Computed values

r2SCAN meta-GGA gives orthorhombic LaGaGeO₅ [#55] a unit cell volume of 382.7 Å³, a number of formula units Z of 4 and a volume per atom of 11.96 Å³.
r²SCAN+SOC predicts that tetragonal ScZn₂Ge [#123] has a unit cell volume of 65.26 Å³ and a number of formula units Z of 1.
PBE+D3(BJ) gives trigonal WMoS₂Se₂ [#156] a unit cell volume of 111.0 Å³, a number of atoms in the cell of 6 and a volume per atom of 18.49 Å³.
r2SCAN meta-GGA predicts that SrPtGa [Pnma] has a conventional cell volume of 262.6 Å³ and a number of formula units Z of 4.